formula	symmetry	case	functional	remark	result
Pd8Sc	I4/mmm	-	PBEsol	-	bulk modulus B 187 GPa
GeV5	Cmmm	-	PBEsol	-	magnetization M 0.00 Bohr magnetons per atom
Pd4B	I41/amd	-	r2SCAN	-	mean net atomic charge of Pd from Bader analysis -0.11 e; mean net atomic charge of B from Bader analysis 0.46 e
Au2Cu9Ni	P-1	-	r2SCAN	-	total DOS at the Fermi energy calculated with SOC 0.28 per eV per atom
Au2Ca2CoNiP4	C222	-	HSE06	-	theoretical VBM–CBM gap 0.00 eV
AuNiPdSc	I-4m2	-	r2SCAN	-	plasma frequency 4.35 eV; square root of the mean-square Fermi velocity 5.64 ×10⁵ m/s; ρ_0λ product 15.5 ×10⁻¹⁶ Ω m²; lowest plasma frequency ω_p 3.62 eV; maximum plasma frequency 5.53 eV; ρ_0λ along the best axis 9.85 ×10⁻¹⁶ Ω m²
BaCa2O8V2	R-3	free carriers (electrons)	r2SCAN with spin–orbit coupling	The electrons are so heavy that they may hop rather than move in bands, which the calculation assumes	largest ratio of power factor to scattering time at 300 K 11 ×10¹⁰ W/(m K² s); largest ratio of power factor to scattering time at 600 K 10 ×10¹⁰ W/(m K² s); largest ratio of power factor to scattering time at 900 K 9.2 ×10¹⁰ W/(m K² s)
HfPt2Zn	P4/mmm	-	LDA	-	electronic density of states near the Fermi level (within about 0.2 eV) 0.565 states/eV per atom
O8SiZr3	I-42m	-	r2SCAN	-	shear modulus μ 40.1 GPa; Young's modulus 114 GPa; Poisson ratio 0.42; mass density 5.53 g/cm³; hydrostatic bulk modulus 226 GPa; A^U 15
Bi8Ca4Pd3	P-4m2	-	r2SCAN+rVV10	-	electron occupation of the 4d subshell per palladium atom 9.4; barycentre of the filled part of the Pd 4d band referenced to the Fermi energy -3.18 eV; electron occupation of the 6s subshell per bismuth atom 1.9; barycentre of the filled part of the Bi 6s band referenced to the Fermi energy -10.90 eV; electron occupation of the 6p subshell per bismuth atom 3.6; barycentre of the filled part of the Bi 6p band referenced to the Fermi energy -2.48 eV
BCrO4Sn	Pnma	-	r2SCAN+U	without LO-TO splitting	highest Γ-point phonon frequency 1340 cm⁻¹
CaPd(CO3)2	R-3	-	r2SCAN	-	electron effective mass in the ab plane 12 m₀
Mn2S3 (manganese(III) sulfide)	R-3c	at 6 gigapascals	r2SCAN	-	magnetization M 0.00 Bohr magnetons per atom
AlSb–Al0.5625Ga0.4375As0.0625Sb0.9375 heterointerface, strained to GaSb (001)	-	-	HSE06 with spin–orbit coupling	-	conduction-band edge of Al0.5625Ga0.4375As0.0625Sb0.9375 above that of AlSb -0.036 eV; valence-band edge of AlSb above that of Al0.5625Ga0.4375As0.0625Sb0.9375 -0.156 eV; theoretical energy gap of AlSb 1.456 eV; theoretical energy gap of Al0.5625Ga0.4375As0.0625Sb0.9375 1.264 eV
CaLaNiO6Ta	P21	(102) face, against: GaAs	band alignment (HSE06, as a correction to r2SCAN+U)	about 1.3 eV less on a face of like energy	conduction-band discontinuity ΔE_C with respect to GaAs (HSE06 hybrid functional) 3.34 eV
amorphous Te0.35Se0.32Sb0.2Si0.13	-	-	r2SCAN+rVV10	a learned potential made the glass	specific heat capacity in the harmonic approximation at 500 K 0.249 kJ/(kg K); specific heat capacity in the harmonic approximation at 600 K 0.251 kJ/(kg K)
Cl6CoRbV	C2	-	r2SCAN+U+rVV10	-	Co atomic magnetic moment μ(Co) 2.67 μ_B; V atomic magnetic moment μ(V) -1.75 μ_B
AlBNb	Cmcm	-	r2SCAN	-	4d-projected local density of states at the Fermi level per eV per niobium atom 0.85; 3p-projected local density of states at the Fermi level per eV per aluminum atom 0.16; 2p-projected local density of states at the Fermi level per eV per boron atom 0.072
Ba2O9SrTi3	Cmm2	free carriers (electrons)	r2SCAN with spin–orbit coupling	-	Seebeck coefficient (1e+18 cm⁻³ doping, 300 K) -528 μV K⁻¹; Seebeck coefficient (1e+19 cm⁻³ doping, 300 K) -332 μV K⁻¹; Seebeck coefficient (1e+20 cm⁻³ doping, 300 K) -155 μV K⁻¹; Seebeck coefficient (1e+21 cm⁻³ doping, 300 K) -34 μV K⁻¹
RuTa3W	Cmcm	-	r2SCAN	-	ρ × λ (worst axis) 26.6 ×10⁻¹⁶ Ω m²
AlCl2I	C2/m	using the GaCl2I cell parameters	G0W0+BSE	-	electron–hole binding energy of the lowest direct excitonic state 1.418 eV; lowest dipole-allowed exciton energy 4.991 eV; refractive index n at 589 nm with electron-hole interaction 1.759
BFeTa	P-62m	-	r2SCAN	-	plasma frequency 2.32 eV; square root of the mean-square Fermi velocity 2.37 ×10⁵ m/s; ρ_0λ product 25.1 ×10⁻¹⁶ Ω m²; lowest plasma frequency ω_p 1.78 eV; maximum plasma frequency 3.13 eV; ρ_0λ along the best axis 15.0 ×10⁻¹⁶ Ω m²
BrCdCl3K2	Immm	-	r2SCAN+rVV10	-	volume per atom 31.1 Å^3/atom
film of BaTe2(112) on RbCl(100)	-	-	r2SCAN+rVV10 with HSE06 band edges	-	valence-band edge of BaTe2 above that of RbCl 3.94 eV; conduction-band edge of BaTe2 above that of RbCl -1.27 eV